First-principles data

Within EAM (force field), TaW$_{3}$ (P4/mmm, tetragonal) is found to have a lowest optical-branch frequency at the BZ center (negative for an imaginary mode) of 116.8 1/cm.

Within DFT-r2SCAN, Li5ScCl8 (Cmmm) is found to have an electron m* (∥ b) of 4.1 mₑ and a conduction-band effective mass along a of 6.7 mₑ.